Crystal & Space group & Functional & Remark & Result \\
\hline
SmCuSn & P6$_3$/mmc, #194 & r2SCAN meta-GGA & - & volume of the unit cell (Z = 2) 137.1 Å³ \\
rhombohedral Lu6MoO12 & R-3 & DFT (PBEsol) & - & conventional cell volume (hexagonal axes) 720.9 Å³; number of atoms in the cell 57; volume per atom 12.65 Å³ \\
Hf$_3$Rh$_2$PdAl$_3$ & P$\bar{6}$2m, #189 & SevenNet-0 (machine-learned potential) & doubtful: it relaxed to a cell whose proportions differ from the given one's by over 8% & unit cell volume (9 atoms) 153.9 Å³ \\
cubic boron arsenide & F$\bar{4}$3m, #216 & DFT (PBEsol) & - & conventional cell volume (Z = 4) 109.1 Å³ \\
Pt$_2$CuAu & I4/mmm, #139 & PET-OMAD-S (machine-learned potential) & - & unit cell volume 117.0 Å³; number of formula units Z 2 \\
AcAs & Fm$\bar{3}$m, #225 & HSEsol & - & conventional cell volume (8 atoms) 259.3 Å³; volume per atom 32.41 Å³ \\
NaCu$_3$O$_4$ & Pm$\bar{3}$n, #223 & DFT (PBE) & - & cell volume (Z = 2) 164.8 Å³ \\
Cd$_3$Zn$_4$S$_7$ & R3m, #160 & r2SCAN meta-GGA & - & unit cell volume (hexagonal axes, Z = 3) 921.9 Å³ \\
BAl$_3$N$_4$ & Pmm2, #25 & PET-MAD-S 1.6 (machine-learned potential) & - & volume of the conventional unit cell 73.75 Å³; number of formula units Z 1; volume per atom 9.219 Å³ \\
PtCdAg$_2$ & P4mm, #99 & r2SCAN+SOC & - & unit cell volume 68.82 Å³; number of atoms in the cell 4 \\
pyrochlore indium disilicate & - & DFT (PBEsol) & - & unit-cell volume 845.1 Å³; number of atoms in the cell 88 \\
B$_5$C$_2$N$_5$ & Cc, #9 & r2SCAN+rVV10 & - & volume of the conventional unit cell 1272 Å³; number of formula units Z 12 \\
Ga$_3$B$_2$As$_4$Sb & R3m, #160 & DFT (PBEsol) & - & conventional cell volume (hexagonal axes, Z = 3) 597.3 Å³ \\
Ag$_5$InBiO$_6$ & P312, #149 & DFT-LDA & - & cell volume V 186.0 Å³; number of atoms in the cell 13; volume per atom 14.31 Å³ \\
SrCaVTaO$_6$ & Pmmm, #47 & DFT (PBE) & - & cell volume 125.4 Å³; number of formula units Z 1 \\
MgCu$_2$SiTe$_4$ & I$\bar{4}$2m, #121 & DFT (PBEsol) & - & unit cell volume 437.1 Å³; number of atoms in the cell 16 \\
vanadium monoxide (VO) & R$\bar{3}$m, #166 & rev-vdW-DF2 & - & unit cell volume (hexagonal axes) 52.60 Å³; number of atoms in the cell 6 \\
Ca$_3$O$_2$ & Fddd, #70 & r2SCAN meta-GGA & - & conventional cell volume (80 atoms) 1446 Å³; volume per atom 18.07 Å³ \\
SrMo5O8 & P21/c & r2SCAN meta-GGA & - & unit cell volume (56 atoms) 653.0 Å³ \\
Pu$_6$P$_5$Cl & C2/m, #12 & r2SCAN meta-GGA & - & cell volume (24 atoms) 566.6 Å³; volume per atom 23.61 Å³ \\
Ru$_3$Rh & Imm2, #44 & DFT (PBE) & - & volume of the unit cell 110.5 Å³; number of atoms in the cell 8 \\
rhombohedral barium titanium oxide & - & DFT (PBE) & - & conventional cell volume (hexagonal axes) 205.3 Å³; number of formula units Z 3; volume per atom 13.68 Å³ \\
Zr$_2$TaN$_3$ & I4/mmm, #139 & r2SCAN meta-GGA & - & conventional cell volume (Z = 2) 138.5 Å³ \\
ScCuPb & P6$_3$mc, #186 & PET-OMat-S (machine-learned potential) & - & volume of the conventional unit cell 122.0 Å³; number of atoms in the cell 6 \\
Pb2HgSnTe4 & P2/m, no. 10 & LAK & - & volume of the conventional unit cell (Z = 1) 282.2 Å³ \\
SrLaAg$_2$P$_2$ & P$\bar{3}$m1, #164 & r2SCAN+SOC & - & cell volume (6 atoms) 137.8 Å³ \\
Mo$_2$Ni & I4/mcm, #140 & BEEF-vdW & - & unit cell volume (Z = 4) 171.6 Å³ \\
Ba$_2$NiRhO$_6$ & Fm$\bar{3}$m, #225 & DFT (PBE) & - & cell volume (Z = 4) 522.8 Å³; volume per atom 13.07 Å³ \\
KVTe$_2$ & P$\bar{3}$m1, #164 & DFT (PBE) & - & volume of the conventional unit cell (Z = 1) 120.1 Å³; volume per atom 30.03 Å³ \\
CrNi$_3$S$_4$ & P$\bar{4}$3m, #215 & r2SCAN meta-GGA & - & volume of the conventional unit cell (8 atoms) 138.5 Å³ \\
CaMgAu$_2$Sn & I$\bar{4}$m2, #119 & OFR2 & - & cell volume 224.2 Å³; number of formula units Z 2; volume per atom 22.42 Å³ \\
CuPdAgIn & Pmm2, #25 & SevenNet-0 (machine-learned potential) & - & conventional cell volume (Z = 2) 132.7 Å³; volume per atom 16.59 Å³ \\